Simulation summary

LaTiO3Br (space group C2/m, #12) by r²SCAN → magnitude of C_Q(Ti) 36.3 MHz, Ti NQR frequency ν_NQR (highest line) 7.73 MHz, electric field gradient (EFG) V_zz at bromine nuclei -3.49 ×10²¹ V/m², EFG asymmetry parameter η at the Br site 0.85, magnitude of C_Q(Br) 26.1 MHz, Br NQR frequency ν_NQR (highest line) 14.5 MHz
Nb4GaGeC2 (space group P-6m2, #187) by rSCAN → DOS near E_F (about ±0.2 eV) 0.368 states/eV per atom
Sr3YRhO6 (space group R-3c, #167) by r²SCAN → cell volume per atom 14.2 Å^3/atom
La6C3F2 (space group C2/m, #12) by r²SCAN → cell volume per atom 21.7 Å^3/atom
amorphous Hf81Mg19 oxynitride with 39% N by r2SCAN+rVV10 (remark: a learned potential made the glass) → material density 9.069 g cm⁻³, Young modulus 161.039 GPa, average cation CN 5.786, average bond distance 2.126 Å, formation energy relative to the pure elements -2.791 eV atom⁻¹
HgAuBr3 (space group Cm, #8) by HSE → calculated E_g (direct) 2.97 eV
Sr2Pt4GaSi3 (space group P-4m2, #115) by r²SCAN → modulus of rigidity 36.4 GPa, Young modulus 99.5 GPa, ν 0.37, D_calc 9.89 g cm⁻³, bulk modulus B 124 GPa, universal anisotropy 1.8
VTa (space group Cmmm, #65) by WC → cell volume per atom 15.5 Å^3/atom
TaNb4B6 (space group Cmmm, #65) by r²SCAN → ρλ product along the least favorable axis 13.9 ×10⁻¹⁶ Ω m²
TiMn6Ge6 (space group P6/mmm, #191) by r²SCAN → orbital-resolved DOS at E_F for Ti 3d (eV⁻¹ per Ti atom) 0.94, orbital-resolved DOS at E_F for Mn 3d (eV⁻¹ per Mn atom) 0.33, orbital-resolved DOS at E_F for Ge 4s (eV⁻¹ per Ge atom) 0.018, orbital-resolved DOS at E_F for Ge 4p (eV⁻¹ per Ge atom) 0.13
ScBiO3 (space group P-3m1, #164) by r²SCAN → D_calc 7.558 g cm⁻³, mean nearest-neighbour distance 2.232 Å, a-axis lattice constant 3.591 Å, cell parameter along the c axis 11.88 Å, average distance from the Sc site to its 4 nearest neighbors 2.122 Å
TmSbO4 (space group P21/c) by r²SCAN → cell volume per atom 12.1 Å^3/atom
SrCa3IrO6 (space group C2, #5) by r²SCAN → per-axis rms displacement of Sr atoms from equilibrium at 0 K 0.038 Å, per-axis rms displacement of Ca atoms from equilibrium at 0 K 0.048 Å, per-axis rms displacement of Ir atoms from equilibrium at 0 K 0.026 Å, per-axis rms displacement of O atoms from equilibrium at 0 K 0.058 Å
SbAsTe2Se (space group R3m, #160) by r2SCAN+rVV10 → magnetization M 0.00 μB per atom
BaZn9Al2 (space group I4_1/amd, #141) by r²SCAN → Re ε_r at 633 nm wavelength -20, optical dielectric constant (imaginary part, 633 nm) 36
La4TeSe3S2 (space group Pm, #6) by DFT-LDA (remark: doubtful: it includes the strain energy of another functional's geometry) → mixing energy relative to La2Te2S and La2Se2S in the R-3m structure 2.110 meV per atom
SrRh2Ga3 (space group Cmcm, #63) by r²SCAN → imaginary dielectric function ε_2 (interband only) at 0.5 eV 71, imaginary dielectric function ε_2 (interband only) at 0.75 eV 60, imaginary dielectric function ε_2 (interband only) at 1 eV 39, imaginary dielectric function ε_2 (interband only) at 1.25 eV 26, imaginary dielectric function ε_2 (interband only) at 1.5 eV 17, imaginary dielectric function ε_2 (interband only) at 2 eV 11
RhCu5 (space group Amm2, #38) by PET-OMat-S (machine-learned potential) → bulk modulus B_0 158 GPa
Ca2AgZn3 (space group Cm, #8) by r2SCAN+rVV10 → magnetization M 0.00 μB per atom
InCr5S8 (space group P1, #1) by r2SCAN shifted to the HSE06 gap → refractive index at 589 nm in a direction 50° from the a axis 4.00, 589 nm refractive index for polarization 34° off the c-axis 4.02, refractive index at 589 nm in a direction 44° from the a axis 4.25
YAlAs2 (space group P3m1, #156) by vdW-DF2 → conduction-band effective mass 0.11 m₀
Mg2BN2Br (space group C2/c), at 8 GPa by r²SCAN → total (electronic + ionic) dielectric constant 9.2
Li2AgInCl6 (space group R3) by GGA-PBEsol → E_form -1.31 eV atom⁻¹
BaGaAl (space group P4/nmm) by r²SCAN → single-crystal elastic constant C11 74.5 GPa, single-crystal elastic constant C12 10.6 GPa, single-crystal elastic constant C13 16.1 GPa, single-crystal elastic constant C33 28.3 GPa, single-crystal elastic constant C44 20.2 GPa, single-crystal elastic constant C66 40.8 GPa